DFT results

[LDA] titanium dioxide (TiO2) in No. 154: unit cell volume = 171.8 Å³, number of atoms in the cell = 9
[PBE] AuCo3Si6 in No. 166: unit cell volume (hexagonal axes) = 412.2 Å³, number of formula units Z = 3
[PBEsol] Mn2Sn2S3Te in No. 6: unit cell volume (8 atoms) = 192.3 Å³, volume per atom = 24.03 Å³
[PBEsol] Rb2LiBiCl6 in P4/mmm: unit cell volume = 302.2 Å³, number of formula units Z = 1
[r2SCAN+D3(BJ)] Cd3HgTe4 in P-43m: unit cell volume = 277.3 Å³, number of formula units Z = 1, volume per atom = 34.66 Å³
[rev-vdW-DF2] TiMoS4 in P-6m2: unit cell volume (6 atoms) = 110.0 Å³
[r2SCAN+rVV10] Mg8Se5S3 in I4/mmm: unit cell volume = 613.3 Å³, number of atoms in the cell = 32, volume per atom = 19.16 Å³
[r2SCAN] Ga5Ir6Mg in No. 65: unit cell volume = 332.9 Å³, number of atoms in the cell = 24
[PET-OMat-S (machine-learned potential)] Ni2PtFe3 in No. 123: unit cell volume (Z = 1) = 73.27 Å³, volume per atom = 12.21 Å³
[r2SCAN] La2Sn5 in Cmmm: unit cell volume (Z = 4) = 798.0 Å³, volume per atom = 28.50 Å³
[r2SCAN+rVV10] TaMnCs2S4 in No. 70: unit cell volume (64 atoms) = 1964 Å³
[MACE-MPA-0 (machine-learned potential)] HfTaTiSi6 in P2: unit cell volume = 133.8 Å³, number of atoms in the cell = 9